crystal; space group; method; remark; result
Cu3Ir2Ni; #47; LDA; -; "unit cell volume (6 atoms) 71.34 Å³; volume per atom 11.89 Å³"
GaInIr2Co2Hf2; #115; r²SCAN; -; "unit cell volume 124.5 Å³; number of formula units Z 1"
zircon lutetium orthovanadate; -; HSE06; -; cell volume V (24 atoms) 307.4 Å³
potassium nonahydridorhenate; #189; PBE+D3; -; unit cell volume (36 atoms) 418.3 Å³
In4NP2Bi; P3m1; PBEsol; -; "volume of the unit cell 201.9 Å³; number of atoms in the cell 8"
ReHfSi2; #55; r²SCAN; -; "volume of the conventional unit cell (Z = 12) 738.7 Å³; volume per atom 15.39 Å³"
CaSnB2O6; #148; r²SCAN; -; volume of the conventional unit cell (hexagonal axes, 30 atoms) 330.3 Å³
K4Rb4Se3S; #6; r²SCAN+D3(BJ)-ATM; -; "cell volume V 412.5 Å³; number of formula units Z 1"
ScLaSr2O5; #6; r²SCAN; -; "unit cell volume 1134 Å³; number of formula units Z 8"
ZnPdZr4; #123; PET-OMat-S (machine-learned potential); -; "unit cell volume 122.5 Å³; number of atoms in the cell 6; volume per atom 20.42 Å³"
Ta3Y8PbO21; #5; r²SCANh; -; unit cell volume (Z = 4) 1761 Å³
VTaO4; P-4m2; PET-OMat-S (machine-learned potential); -; "unit cell volume (Z = 1) 61.98 Å³; volume per atom 10.33 Å³"
Mn3Cr4LuO12; #204; PBE+U; -; "conventional cell volume 415.2 Å³; number of formula units Z 2"
ordered Ga0.2Al0.8N; #160; PBEsol; -; unit-cell volume (hexagonal axes, 30 atoms) 319.8 Å³
Al2AuCuSe4; #82; HSE06; -; unit-cell volume (16 atoms) 368.2 Å³
PbSnGe7Si; #8; BEEF-vdW; -; "cell volume (20 atoms) 537.2 Å³; volume per atom 26.86 Å³"
In3AgAu7Ni5; #38; MACE-MPA-0 (machine-learned potential); -; "unit cell volume 529.5 Å³; number of atoms in the cell 32; volume per atom 16.55 Å³"
NaW3O8; Pmma; r²SCAN; -; "conventional cell volume 572.6 Å³; number of formula units Z 4; volume per atom 11.93 Å³"
SnPdAu2; #225; PBEsol; -; "volume of the unit cell 279.5 Å³; number of formula units Z 4; volume per atom 17.47 Å³"
WTa2Si6; #21; HSE06; -; "unit cell volume (18 atoms) 252.3 Å³; volume per atom 14.02 Å³"
ZnMg5Se6; #146; r²SCAN+D4; -; "unit cell volume (hexagonal axes, Z = 3) 915.6 Å³; volume per atom 25.43 Å³"
Bi2MnMgS4Br2; #12; HSE06; not the ground state; cell volume (Z = 2) 482.1 Å³
Sn4AsSbBr2; P2/m; OFR2; -; "unit cell volume 233.3 Å³; number of atoms in the cell 8"
Al2RbKSi2; #99; r²SCAN; -; "cell volume V 157.0 Å³; number of formula units Z 1"
zirconium trichloride; #193; HSE06; -; "cell volume 271.3 Å³; number of atoms in the cell 8"
tin disulfide; #14; r²SCAN+rVV10; -; "volume of the conventional unit cell 1426 Å³; number of atoms in the cell 48"
ordered W0.25Mo0.75N; #12; PET-OMat-S (machine-learned potential); -; "volume of the unit cell 161.3 Å³; number of atoms in the cell 16"
Eu2Be2AsP; P-6m2; r²SCAN; -; "unit cell volume 111.8 Å³; number of formula units Z 1; volume per atom 18.63 Å³"
CuAg7; #65; r²SCAN; -; "cell volume V 265.6 Å³; number of atoms in the cell 16; volume per atom 16.60 Å³"
K2CaSn2S4; C2/m; r²SCAN; -; "conventional cell volume (18 atoms) 556.1 Å³; volume per atom 30.89 Å³"
Zn3PbSe2STe; #8; r²SCAN; -; "unit cell volume 413.3 Å³; number of atoms in the cell 16"
Ti2NbN2; R3m; PBE; -; "unit cell volume (hexagonal axes) 174.8 Å³; number of formula units Z 3; volume per atom 11.65 Å³"